First-principles data

TiTa2NbC4 (I-4m2) was studied in r²SCAN, where its unit cell volume (16 atoms) equals 174.7 Å³.
Within GFN1-xTB (tight binding), Al₄P₂AsSb (Pmm2) is found to have a cell volume of 177.5 Å³ and a number of formula units Z of 1.
Within GGA-PBEsol, Ca₃N₂ (P6₃/mmc) is found to have a conventional cell volume (10 atoms) of 185.8 Å³.
AsTeBr (P63mc) was studied in PBEsol+D3(BJ), where its conventional cell volume (6 atoms) equals 157.0 Å³.